DFT results

When a sheet of BN [Fmm2] (5 layers) is calculated with LAK (remark: doubtful: it includes the strain energy of another functional's geometry), the cleavage energy is 0.14 J/m^2.
When an atomically thin sheet of WSTe [P63mc] (thickness 1 layer) is calculated with PBE+D3(BJ), the cleavage energy is 0.71 J/m^2.
When a sheet of rhombohedral GeSe [R3m] (1 layer) is calculated with rev-vdW-DF2, the cleavage energy is 0.49 J/m^2.
When an atomically thin sheet of CaCdCl4 [C2/m] (layer count 2) is calculated with PBE+D3, the cleavage energy is 0.27 J/m^2.
We ran rev-vdW-DF2 on an atomically thin sheet of MoReS4 [Pmma] (thickness 1 layer) and found that its cleavage energy is 0.53 J/m^2.
We ran rev-vdW-DF2 on an atomically thin sheet of CuSnO2 [P4mm] (layer count 2) (remark: doubtful) and found that its cleavage energy is 0.32 J/m^2.
We ran PBE+D3(BJ) on an atomically thin sheet of ordered InSe0.5S0.5 [R3m] (thickness 1 layer) and found that its cleavage energy is 0.30 J/m^2.
We ran PET-OMat-S+D3(BJ) (machine-learned potential) on an atomically thin sheet of ordered GaTe0.5Se0.5 [P-3m1] (thickness 1 layer) and found that its cleavage energy is 0.30 J/m^2.